Simulation summary

formula	theory	minimum of the magnetic-ion character at the VBM and at the CBM (DMFT, 0 if gapless or if the gap is set by a wide band) [%]
Heusler Fe2TiAl	r2SCAN+DMFT at 600 K with a fixed double counting	0.00